Computed values

derived from G₀W₀@HSE06 predicts that TaOCl2 (C2/m) has a G0W0 correction to the HSE06 band gap of 0.87 eV.
derived from G₀W₀@HSE06 predicts that MgSe (P42/mnm) has a G0W0 correction to the HSE06 band gap of 1.14 eV.